Task: estimate the vdW-DF-cx result for the (100) surface of NbNiSi [Pnma] (9.3 Å film).
Answer: vacuum work function 3.0 eV

Task: estimate the HSE06 hybrid DFT result for the (001) face of TiAu2Zn2 [Cmcm] (slab thickness = 4.3 Å).
Answer: vacuum work function 4.4 eV

Q: What does DFT (PBEsol) give for the (010) surface of K2CoP [Amm2]?
A: The vacuum work function is 1.8 eV.

Task: estimate the r2SCAN meta-GGA result for the (210) face of Ta3Ru5B2 [P4/mbm] (outermost layer 2 B (out of Ru2B2), subsurface Ru).
Answer: vacuum work function 4.7 eV

Task: estimate the HISS result for a sheet of Nb2Se3 [P3m1] (layer count 2) (remark: doubtful).
Answer: vacuum work function 5.5 eV

Q: What does r2SCAN meta-GGA give for a (010) film of Nb3Pd (t_film ≈ 9 Å, surface ∥ parent {110}_cubic, outermost Nb → Zr)?
A: The vacuum work function is 4.1 eV.

Q: What does r2SCAN meta-GGA give for the (111) face of Li2AgSn [F-43m] (outermost layer Li, subsurface Sn)?
A: The vacuum work function is 3.0 eV.

Q: What does r2SCAN meta-GGA give for the (111) surface of CuAl2O4 [Fd-3m] (ending in half a plane of O over 3 Al)?
A: The vacuum work function is 6.7 eV.

Q: What does r2SCAN meta-GGA give for the (100) face of MoGa4 [Im-3m] (outermost layer Mo, subsurface 4 Ga)?
A: The vacuum work function is 2.4 eV.

Q: What does r2SCAN meta-GGA give for the (110) face of Ba2PdO3 [Immm] (outermost layer half a layer of O, subsurface Ba2PdO2)?
A: The vacuum work function is 3.5 eV.

Task: estimate the r2SCAN meta-GGA result for the (110) face of L21 Ni2CuSb (slab thickness = 6.3 Å).
Answer: vacuum work function 4.6 eV

Task: estimate the r2SCAN meta-GGA result for the (130) surface of Rh3Te2 [Cmcm].
Answer: vacuum work function 4.5 eV

Task: estimate the HSE12s result for the (101) face of Ta5Mo4Ni [P4/mmm] (slab thickness = 9.4 Å).
Answer: vacuum work function 3.5 eV

Task: estimate the r2SCAN meta-GGA result for the (001) face of Sc2Cu2Zn3 [C2/m] (outermost layer Sc, subsurface Cu).
Answer: vacuum work function 3.3 eV

Q: What does r2SCAN meta-GGA give for the (210) face of Ti6CN2 [P42/mnm]?
A: The vacuum work function is 3.9 eV.

Task: estimate the r2SCAN meta-GGA result for the (10-12) face of La2Th3Ge3C [P63/mcm].
Answer: vacuum work function 3.0 eV

Task: estimate the r2SCAN meta-GGA result for the (211) face of ZrSb2 (zirconium diantimonide) [I4/mcm].
Answer: vacuum work function 4.8 eV

Q: What does r2SCAN meta-GGA give for the (010) face of ScTi2N2 [Immm] (slab thickness = 8.2 Å)?
A: The vacuum work function is 3.0 eV.

Q: What does r2SCAN meta-GGA give for the (100) surface of Fe2AlSi [Pm-3m] (ending in 4 Fe over AlSi3)?
A: The vacuum work function is 4.4 eV.

Task: estimate the r2SCAN meta-GGA result for the (100) face of B2 SmCd (outermost layer Cd, subsurface Sm).
Answer: vacuum work function 4.0 eV

Task: estimate the r2SCAN meta-GGA result for the (001) face of Ba2Mn3As2O2 [I4/mmm] (outermost layer half a layer of Ba, subsurface MnO2).
Answer: vacuum work function 2.0 eV

Task: estimate the r2SCAN meta-GGA result for the (0001) face of hafnium indium carbide MAX phase [P63/mmc] (outermost layer In, subsurface Hf).
Answer: vacuum work function 4.1 eV

Q: What does r2SCAN meta-GGA give for the (111) face of Mn3ZnC [Pm-3m] (outermost layer half a layer of C, subsurface Mn3Zn)?
A: The vacuum work function is 4.7 eV.

Task: estimate the r2SCAN meta-GGA result for the (110) surface of inverse Heusler Fe2CoSi [F-43m].
Answer: vacuum work function 4.8 eV

Task: estimate the r2SCAN meta-GGA result for the (001) face of Mn2CoSn3 [Cmmm] (outermost layer 2 Sn, subsurface Mn2CoSn).
Answer: vacuum work function 4.5 eV

Q: What does r2SCAN meta-GGA give for the (110) face of EuNiSi2 [Cmcm] (outermost layer Eu, subsurface Si)?
A: The vacuum work function is 2.8 eV.

Q: What does r2SCAN meta-GGA give for the (001) face of Zr2ZnN [Cmcm]?
A: The vacuum work function is 3.4 eV.

Task: estimate the r2SCAN meta-GGA result for the (10-11) face of Nb4VS8 [P63/mmc] (outermost layer half a layer of S, subsurface V, 2 S, 2 S and 4 Nb).
Answer: vacuum work function 5.3 eV

Task: estimate the HISS result for the (110) face of La5NS4 [I4/mmm] (slab thickness = 5.7 Å).
Answer: vacuum work function 1.9 eV

Q: What does HSE06 hybrid DFT give for the (001) face of Rh5CuAl6 [Immm] (slab thickness = 12.8 Å)?
A: The vacuum work function is 4.8 eV.

Q: What does r2SCAN meta-GGA give for the (103) surface of YMnRuGe2 [I-4m2] (ending in Ru over Ge)?
A: The vacuum work function is 4.4 eV.

Q: What does r2SCAN meta-GGA give for the (110) face of Th6Mn23-type Zr6Fe23 [Fm-3m] (outermost layer half a layer of Fe, subsurface 2 Zr)?
A: The vacuum work function is 4.0 eV.